Calculated properties

- Pd6ScSi4 [P-6m2, #187]: r2SCAN meta-GGA interband contribution to ε_2 at 0.5 eV 45, interband contribution to ε_2 at 0.75 eV 41, interband contribution to ε_2 at 1 eV 36, interband contribution to ε_2 at 1.25 eV 24, interband contribution to ε_2 at 1.5 eV 18, interband contribution to ε_2 at 2 eV 16
- Zr2NbGa [P4/mmm]: r2SCAN meta-GGA interband contribution to ε_2 at 3 eV 20, interband contribution to ε_2 at 5 eV 9.8
- Pb6S5 [C2/m, #12]: r²SCAN+rVV10 interband contribution to ε_2 at 0.5 eV 26, interband contribution to ε_2 at 0.75 eV 23, interband contribution to ε_2 at 1 eV 27, interband contribution to ε_2 at 1.25 eV 18, interband contribution to ε_2 at 1.5 eV 12, interband contribution to ε_2 at 2 eV 7.5
- Tc3P [I-42m, #121]: r2SCAN meta-GGA interband contribution to ε_2 at 3 eV 22, interband contribution to ε_2 at 5 eV 13
- Ba2IrS [P21/m]: r²SCAN+rVV10 interband contribution to ε_2 at 0.5 eV 27, interband contribution to ε_2 at 0.75 eV 7.6, interband contribution to ε_2 at 1 eV 3.8, interband contribution to ε_2 at 1.25 eV 2.7, interband contribution to ε_2 at 1.5 eV 3.1, interband contribution to ε_2 at 2 eV 7.8
- Pd2Ti2Hf [I4/mmm, #139]: r2SCAN meta-GGA interband contribution to ε_2 at 3 eV 7.7, interband contribution to ε_2 at 5 eV 11
- Zn4Au3La2Ge [P-4m2, #115]: r2SCAN meta-GGA interband contribution to ε_2 at 3 eV 8.8, interband contribution to ε_2 at 5 eV 7.4
- MgHfZr2C [P4/mmm]: r2SCAN meta-GGA interband contribution to ε_2 at 3 eV 13, interband contribution to ε_2 at 5 eV 6.8
- InTi3C2 MAX phase: r2SCAN meta-GGA interband contribution to ε_2 at 3 eV 14, interband contribution to ε_2 at 5 eV 11
- hafnium dodecaboride (HfB12) [Fm-3m, #225]: r2SCAN meta-GGA interband contribution to ε_2 at 0.5 eV 15, interband contribution to ε_2 at 0.75 eV 8.7, interband contribution to ε_2 at 1 eV 7.4, interband contribution to ε_2 at 1.25 eV 9.1, interband contribution to ε_2 at 1.5 eV 4.9, interband contribution to ε_2 at 2 eV 2.3
- Ga5Ru4Ni [P4/mmm, #123]: r2SCAN meta-GGA interband contribution to ε_2 at 0.5 eV 55, interband contribution to ε_2 at 0.75 eV 29, interband contribution to ε_2 at 1 eV 17, interband contribution to ε_2 at 1.25 eV 9.6, interband contribution to ε_2 at 1.5 eV 8.0, interband contribution to ε_2 at 2 eV 8.0
- PdSrN [P42/mmc, #131]: r2SCAN meta-GGA interband contribution to ε_2 at 0.5 eV 17, interband contribution to ε_2 at 0.75 eV 10, interband contribution to ε_2 at 1 eV 3.3, interband contribution to ε_2 at 1.25 eV 2.6, interband contribution to ε_2 at 1.5 eV 2.8, interband contribution to ε_2 at 2 eV 3.3
- Pt5NaGe2 [Immm, #71]: r2SCAN meta-GGA interband contribution to ε_2 at 0.5 eV 33, interband contribution to ε_2 at 0.75 eV 31, interband contribution to ε_2 at 1 eV 29, interband contribution to ε_2 at 1.25 eV 26, interband contribution to ε_2 at 1.5 eV 25, interband contribution to ε_2 at 2 eV 22
- Au5Sb4 [I4/m, #87]: r²SCAN+rVV10 interband contribution to ε_2 at 0.5 eV 93, interband contribution to ε_2 at 0.75 eV 64, interband contribution to ε_2 at 1 eV 46, interband contribution to ε_2 at 1.25 eV 40, interband contribution to ε_2 at 1.5 eV 34, interband contribution to ε_2 at 2 eV 21
- Sr2SbO2Se2 [C2/m, #12]: r2SCAN meta-GGA interband contribution to ε_2 at 0.5 eV 0.00, interband contribution to ε_2 at 0.75 eV 0.00, interband contribution to ε_2 at 1 eV 0.00, interband contribution to ε_2 at 1.25 eV 0.00, interband contribution to ε_2 at 1.5 eV 0.00, interband contribution to ε_2 at 2 eV 2.2
- ordered Ta0.5Nb0.5Au [Cmm2, #35]: r2SCAN meta-GGA interband contribution to ε_2 at 0.5 eV 48, interband contribution to ε_2 at 0.75 eV 34, interband contribution to ε_2 at 1 eV 26, interband contribution to ε_2 at 1.25 eV 29, interband contribution to ε_2 at 1.5 eV 26, interband contribution to ε_2 at 2 eV 22
- BaAgZnGa2 [I-4m2]: r2SCAN meta-GGA interband contribution to ε_2 at 0.5 eV 72, interband contribution to ε_2 at 0.75 eV 36, interband contribution to ε_2 at 1 eV 24, interband contribution to ε_2 at 1.25 eV 21, interband contribution to ε_2 at 1.5 eV 18, interband contribution to ε_2 at 2 eV 16
- LaAg2Sn [Fm-3m]: r2SCAN meta-GGA interband contribution to ε_2 at 3 eV 9.2, interband contribution to ε_2 at 5 eV 6.6
- Al4Pt2Ca [Pnma, #62]: r2SCAN meta-GGA interband contribution to ε_2 at 3 eV 7.6, interband contribution to ε_2 at 5 eV 7.2
- InGaO2 [R-3m]: r2SCAN meta-GGA interband contribution to ε_2 at 3 eV 6.4, interband contribution to ε_2 at 5 eV 3.1
- Ir6MoTi [P4/mmm, #123]: r2SCAN meta-GGA interband contribution to ε_2 at 3 eV 37, interband contribution to ε_2 at 5 eV 11
- InAuAgHf [F-43m, #216]: r2SCAN meta-GGA interband contribution to ε_2 at 3 eV 14, interband contribution to ε_2 at 5 eV 9.2
- CuPt2La2 [C2/m, #12]: r2SCAN meta-GGA interband contribution to ε_2 at 3 eV 14, interband contribution to ε_2 at 5 eV 7.8
- Sn3Mg6Ba2 [P-62m, #189]: r2SCAN meta-GGA interband contribution to ε_2 at 0.5 eV 21, interband contribution to ε_2 at 0.75 eV 18, interband contribution to ε_2 at 1 eV 11, interband contribution to ε_2 at 1.25 eV 15, interband contribution to ε_2 at 1.5 eV 19, interband contribution to ε_2 at 2 eV 23